Computed values

cubic intermetallic Li2HgBi (F-43m)
functional: r2SCAN meta-GGA
volume of the conventional unit cell: 365.8 Å³
number of formula units Z: 4

rhombohedral Rh4Sb4SeS3 (R3)
functional: r2SCAN meta-GGA
volume of the conventional unit cell (hexagonal axes, 36 atoms): 683.6 Å³
volume per atom: 18.99 Å³

cubic Cs2FeCdC6N6 (Fm-3m)
functional: mBEEF
volume of the conventional unit cell (Z = 4): 1254 Å³

cubic intermetallic MgNbNi4 (F-43m)
functional: r2SCAN meta-GGA
volume of the conventional unit cell: 301.7 Å³
number of atoms in the cell: 24

ZrTe5 (Cmcm)
functional: SCAN+rVV10
volume of the conventional unit cell (Z = 4): 807.1 Å³

trigonal intermetallic BaMgPd2In2 (P-3m1)
functional: GGA-PBEsol
volume of the conventional unit cell: 143.6 Å³
number of atoms in the cell: 6

tetragonal intermetallic InNi2Ga (P4/mmm)
functional: vdW-DF2
volume of the conventional unit cell: 61.90 Å³
number of atoms in the cell: 4

triclinic mercury molybdenum oxide (Hg2Mo2O7) (P-1)
functional: r2SCAN meta-GGA
volume of the conventional unit cell (Z = 2): 395.8 Å³

tetragonal copper gallium iodide (CuGaI4) (I-4)
functional: CHGNet 0.3.0+D3(BJ) (machine-learned potential)
remark: doubtful: it relaxed to a cell whose proportions differ from the given one's by over 8%
volume of the conventional unit cell (Z = 2): 404.9 Å³

monoclinic Be3ZnSe3Te (Pm)
functional: HISS
volume of the conventional unit cell: 157.7 Å³
number of formula units Z: 1

PbBi2S4 (Pnma)
functional: PBE0
remark: it relaxed far from the starting structure
volume of the conventional unit cell: 733.3 Å³
number of atoms in the cell: 28
volume per atom: 26.19 Å³

tetragonal Ca2Pd4As3Sb (P-4m2)
functional: r2SCAN meta-GGA
volume of the conventional unit cell: 198.9 Å³
number of formula units Z: 1